Simulation summary

NaCuO2 (space group Cmcm) was studied in r2SCAN+rVV10, where its magnetization M equals 0.00 μB per atom. Within r2SCAN+rVV10, potassium thallium tantalum selenide (KTl₂TaSe₄) (space group I4̄2m) is found to have a magnetization M of 0.00 μB per atom. Within r²SCAN, silver iron aluminum sulfide (Ag₅Fe₃Al₂S₁₀) (space group Pm) is found to have a magnetization M of 0.00 μB per atom. Within r²SCAN, thorium germanate (space group P6₂22) is found to have a magnetization M of 0.00 μB per atom. LiAl4 (space group P-3m1) was studied in r²SCAN, where its magnetization M equals 0.00 μB per atom. rubidium lutetium iodide (RbLuI₃) (space group P6₃/mmc) was studied in r2SCAN+rVV10, where its magnetization M equals 0.00 μB per atom. Rb3(CN)(N3)Br (space group P1) was studied in r²SCAN, where its magnetization M equals 0.00 μB per atom. Within r2SCAN+rVV10, mercuric chloride (space group Pnma) is found to have a magnetization M of 0.00 μB per atom. Within r²SCAN, Nb7O11 (space group P-4m2) is found to have a magnetization M of 0.00 μB per atom. MnGe4Te5 (space group Cm) was studied in r²SCAN, where its magnetization M equals 0.00 μB per atom. Within PBE, antimony trioxide (space group Imm2) is found to have a magnetization M of 0.00 μB per atom. Pu2C3-type lanthanum sesquicarbide was studied in PBE, where its magnetization M equals 0.00 μB per atom.